Calculated properties

Ba3AsCl3 [Pm-3m] was studied in r2SCAN+rVV10 shifted to the HSE06 gap, where its direct absorption at 589 nm equals 10 per μm and its efficiency of an ideal solar cell 0.5 μm thick by direct absorption equals 29.9 %. BaCaAuBi [F-43m] was studied in r2SCAN+rVV10 shifted to the HSE06 gap, where its direct absorption at 589 nm equals 46 per μm and its efficiency of an ideal solar cell 0.5 μm thick by direct absorption equals 15.1 %. LiVOsSi [F-43m] was studied in r2SCAN shifted to the HSE06 gap, where its direct absorption at 589 nm equals 90 per μm and its efficiency of an ideal solar cell 0.5 μm thick by direct absorption equals 15.4 %. Within r2SCAN shifted to the HSE06 gap, Ra2CeAmO6 [Fm-3m] is found to have a direct absorption at 589 nm of 0.00 per μm and an efficiency of an ideal solar cell 0.5 μm thick by direct absorption of 2.1 %.